DFT results

Task: estimate the r2SCAN+rVV10 with HSE06 band edges result for the W0.75Mo0.25Se2/WTe2 vdW heterojunction (remark: this method failed a lab check: barrier for holes).
Answer: hole barrier from the lower sheet into the upper 0.610 eV

Task: estimate the r2SCAN+rVV10 with HSE06 band edges result for Mo0.5W0.5Te2 on PtSeS (remark: this method failed a lab check: barrier for holes).
Answer: hole barrier from the lower sheet into the upper -1.646 eV